With r2SCAN+U, we obtain for KBa4Np3O12 in R-3 a magnetic moment per atom of 0.30 μ_B/atom. With TPSS, we obtain for MnAl in Pm-3m, no. 221 (+1% (111) biaxial strain) a magnetic moment per atom of 1.55 μ_B/atom.